DFT results

At the HSE06+SOC level, holes in the valence band of rhombohedral Zn$_5$Se$_4$S (R3m) shows an absolute Seebeck coefficient S(T = 900 K) at doping level N = 1e+18 cm⁻³ of 632 uV/K, an absolute Seebeck coefficient S(T = 900 K) at doping level N = 1e+19 cm⁻³ of 435 uV/K, an absolute Seebeck coefficient S(T = 900 K) at doping level N = 1e+20 cm⁻³ of 251 uV/K and an absolute Seebeck coefficient S(T = 900 K) at doping level N = 1e+21 cm⁻³ of 119 uV/K. At the r2SCAN+SOC level, holes in the valence band of orthorhombic ZnSnP$_{14}$ (Pnma) (remark: The undoped crystal's own electrons and holes change the coefficient by 10 μV/K or more up to 10¹⁸ per cm³ at 900 K, and the second set's often at heavier doping and lower temperature too. Those values hang on the gap, and on giving electrons and holes the same relaxation time. r2SCAN usually makes a gap too narrow. In the DFT code and without spin-orbit coupling, HSE06 gives these bands a gap of 1.88 eV) shows an absolute Seebeck coefficient S(T = 300 K) at doping level N = 1e+18 cm⁻³ of 598 uV/K, an absolute Seebeck coefficient S(T = 300 K) at doping level N = 1e+19 cm⁻³ of 402 uV/K, an absolute Seebeck coefficient S(T = 300 K) at doping level N = 1e+20 cm⁻³ of 221 uV/K and an absolute Seebeck coefficient S(T = 300 K) at doping level N = 1e+21 cm⁻³ of 66 uV/K.